First-principles data

ordered Mg<sub>2</sub>IrSn<sub>0.5</sub>Ge<sub>0.5</sub> (space group P-6m2)
functional: DFT (r2SCAN)
ε<sub>1</sub> at 633 nm: 0.38
imaginary part of the dielectric function at 633 nm: 15

Mg3HfTi2Pt6 (space group Cmmm)
functional: MACE-MPA-0 (machine-learned potential)
remark: doubtful: it relaxed to a cell whose proportions differ from the given one's by over 8%
average volume per atom: 16.4 Å³/atom

orthorhombic YGe(001) on β-BaB<sub>2</sub>O<sub>4</sub>(11-20)
functional: r²SCAN+rVV10
minimum distance across the interface d<sub>min</sub>: 2.22 Å
interface dipole: 1.73 eV

Zr6CSn (space group R-3)
functional: hybrid DFT (HSE06)
average DOS within approximately ±0.2 eV of the Fermi level: 0.580 states/eV per atom
polycrystalline shear modulus in the Voigt-Reuss-Hill approximation: 59.31 GPa
Young's modulus E in the Hill approximation: 151.6 GPa
C<sub>11</sub>: 190.1 GPa
C<sub>12</sub>: 64.50 GPa
C<sub>13</sub>: 76.95 GPa

Al<sub>8</sub>Fe<sub>4</sub>Er (space group I4/mmm)
functional: DFT (r2SCAN)
elastic tensor component C<sub>11</sub>: 286 GPa
elastic tensor component C<sub>12</sub>: 37.7 GPa
elastic tensor component C<sub>13</sub>: 43.0 GPa
elastic tensor component C<sub>33</sub>: 269 GPa
elastic tensor component C<sub>44</sub>: 72.7 GPa
elastic tensor component C<sub>66</sub>: 79.1 GPa

Y4SiPTe2 (space group #10)
functional: r²SCAN+rVV10
bare Drude plasma energy: 3.41 eV
minimum principal-axis bare plasma energy ħω_p,min: 2.83 eV
position of the lowest plasmon resonance: 0.97 eV
optical transparency window width ΔE above the plasmon: 0.00 eV
fraction of incident sunlight absorbed by an opaque specimen: 64 %
visible light transmittance of a 10 nm film: 45 %

Al<sub>4</sub>Ni<sub>2</sub>ZrSc (space group Amm2)
functional: DFT (r2SCAN)
plasma energy ħω_p along a: 1.7 eV
ω<sub>p</sub> (E ∥ b): 3.9 eV
plasma energy along the c axis: 3.9 eV

CaMgAu2Al (space group F222)
functional: WC
average volume per atom: 21.1 Å³/atom

SrScCmO4 (space group Cmc21)
functional: DFT (r2SCAN)
theoretical lowest direct bandgap: 3.85 eV

MoP (space group P-6m2)
functional: r²SCAN+D3(BJ)-ATM
average DOS within approximately ±0.2 eV of the Fermi level: 0.368 states/eV per atom
Fermi velocity averaged over the Fermi surface: 6.458 10⁵ m/s

CsDy(C2O4)(SO4)·H2O (space group P21/c)
functional: r²SCAN+rVV10
elastic tensor component C<sub>44</sub>: 26.5 GPa
elastic tensor component C<sub>55</sub>: 17.2 GPa
elastic tensor component C<sub>66</sub>: 21.9 GPa
elastic tensor component C<sub>15</sub>: 8.8 GPa
elastic tensor component C<sub>25</sub>: -0.1 GPa
elastic tensor component C<sub>35</sub>: 6.3 GPa

MoBa<sub>3</sub>O<sub>6</sub> (space group C2/m)
functional: SCAN+rVV10
remark: doubtful: it includes the strain energy of another functional's geometry
E<sub>f</sub>: -2.90 eV per atom

Sc<sub>2</sub>YN<sub>3</sub> (space group P4/nmm), (100)-oriented surface, 9.8 Å thick film
functional: DFT-PBEsol
surface ionization potential (IP): 3.08 eV

Co<sub>7</sub>Sc<sub>4</sub>Ge<sub>6</sub> (space group Im-3m)
functional: DFT (r2SCAN)
incompressibility: 143 GPa

A15 V3Au (space group Pm-3n), -2.4% biaxial strain in the (001) plane
functional: MACE-MPA-0 (machine-learned potential)
ΔE vs. the undeformed cell: 11.58 meV per atom
mean biaxial stress (tension positive): -6.547 GPa

Hf–Si–O glass (16.7 at.% Hf, 16.7 at.% Si and 66.7 at.% O), As substituting for Hf
functional: hybrid DFT (HSE06)
remark: this method failed its lab check; a learned potential made the glass
site-to-site standard deviation of the ε(+1/0) transition level relative to the valence band maximum: 0.51 eV
site-to-site standard deviation of the ε(0/-1) transition level relative to the valence band maximum: 0.44 eV
site-to-site standard deviation of the ε(+1/-1) transition level relative to the valence band maximum: 0.45 eV

Cu<sub>4</sub>Pd (space group C2/m), Ni substituting for Pd, site fraction 1/6
functional: hybrid DFT (HSE06)
average DOS within approximately ±0.4 eV of the Fermi level: 0.247 states/eV per atom

Cr<sub>2</sub>PO<sub>4</sub>Br (space group P2<sub>1</sub>/c)
functional: r²SCAN+U and HSE06
high-frequency dielectric constant ε<sub>∞</sub>: 3.42
phonon contribution to the static permittivity: 6.54
n: 1.85
birefringence δ: 0.088
electronic zero-frequency reflectivity R(0): 0.089
α<sub>e</sub>: 12.4 Å³ per formula unit

HgBi2 (space group P-3m1)
functional: PBEsol+D3
average volume per atom: 29.8 Å³/atom

In<sub>3</sub>BSbPAs<sub>2</sub> (space group Cm)
functional: PET-MAD-S 1.6 (machine-learned potential)
incompressibility: 61 GPa

PtFr<sub>2</sub>H<sub>2</sub> (space group I4/mmm)
functional: r²SCAN+rVV10
E<sub>f</sub>: -0.34 eV per atom

NbCuS<sub>3</sub> (space group Pnma), Nb antisite on the Cu site
functional: r²SCAN with HSE06 band edges
remark: further charges may be stable
ZPL position for hole capture by a center of charge +1: 0.56 eV

InRh<sub>5</sub>Ca<sub>2</sub>B<sub>2</sub> (space group P4/mbm)
functional: DFT (r2SCAN)
Ca 3d PDOS at E<sub>F</sub> (states/eV/Ca atom): 0.13
Rh 4d PDOS at E<sub>F</sub> (states/eV/Rh atom): 0.35
In 5s PDOS at E<sub>F</sub> (states/eV/In atom): 0.013
In 5p PDOS at E<sub>F</sub> (states/eV/In atom): 0.28
B 2p PDOS at E<sub>F</sub> (states/eV/B atom): 0.22

Al<sub>2</sub>Cr<sub>5</sub>Si (space group I4/mcm), double counting: fixed, bands: pbesol, kelvin: 600
functional: PBEsol+DMFT at 600 K with a fixed double counting, paramagnetic
band gap of the paramagnetic state from DMFT: 0.0 eV
effective mass enhancement from dynamical mean-field theory: 3.63
linear specific-heat coefficient γ (DMFT, per f.u.): 96.3 mJ/(mol K²)
largest dynamically screened local magnetic moment along a single axis in the paramagnetic phase (DMFT): 1.90 μ_B
largest equal-time local moment along one axis in DMFT: 2.79 μ_B

Ni<sub>2</sub>Zr<sub>6</sub>N (space group C2/m)
functional: DFT (r2SCAN)
elastic tensor component C<sub>11</sub>: 197 GPa
elastic tensor component C<sub>12</sub>: 80.6 GPa
elastic tensor component C<sub>13</sub>: 97.0 GPa
elastic tensor component C<sub>22</sub>: 229 GPa
elastic tensor component C<sub>23</sub>: 93.9 GPa
elastic tensor component C<sub>33</sub>: 185 GPa

Pd7PbSb2 (space group Fmmm), on the lattice of Pd7PbAs2
functional: DFT (r2SCAN)
remark: doubtful
average DOS within approximately ±0.2 eV of the Fermi level: 0.396 states/eV per atom

In<sub>3</sub>TlSe<sub>4</sub> (space group I422)
functional: hybrid DFT (HSE06)
theoretical E<sub>g</sub>: 0.75 eV

ordered Hf<sub>0.75</sub>Ti<sub>0.25</sub> (space group P6<sub>3</sub>/mmc)
functional: DFT (r2SCAN)
ε<sub>2</sub> at 3 eV excluding the intraband (Drude) term: 18
ε<sub>2</sub> at 5 eV excluding the intraband (Drude) term: 8.4

Tl<sub>3</sub>AsSe<sub>4</sub> (space group Pnma)
functional: r²SCAN+rVV10 shifted to the HSE06 gap
n (E ∥ a, λ = 589 nm): 3.57
refractive index n<sub>b</sub> at 589 nm: 3.45
refractive index at 589 nm for light polarized along c: 3.55

C18H10N4O4Zn (space group P-1)
functional: r²SCAN+rVV10
elastic tensor component C<sub>24</sub>: 0.8 GPa
elastic tensor component C<sub>25</sub>: -2.6 GPa
elastic tensor component C<sub>26</sub>: 5.6 GPa
elastic tensor component C<sub>34</sub>: 3.6 GPa
elastic tensor component C<sub>35</sub>: -0.7 GPa
elastic tensor component C<sub>36</sub>: -7.6 GPa

PtPb<sub>2</sub>O<sub>4</sub> (space group Pbam)
functional: r²SCAN shifted to the HSE06 gap
n (E ∥ a, λ = 589 nm): 2.67
refractive index n<sub>b</sub> at 589 nm: 2.76
refractive index at 589 nm for light polarized along c: 2.81

Mg4RhPdGe2 (space group P-6m2)
functional: DFT (r2SCAN)
ε<sub>2</sub> at 0.5 eV excluding the intraband (Drude) term: 15
ε<sub>2</sub> at 0.75 eV excluding the intraband (Drude) term: 25
ε<sub>2</sub> at 1 eV excluding the intraband (Drude) term: 17
ε<sub>2</sub> at 1.25 eV excluding the intraband (Drude) term: 14
ε<sub>2</sub> at 1.5 eV excluding the intraband (Drude) term: 14
ε<sub>2</sub> at 2 eV excluding the intraband (Drude) term: 19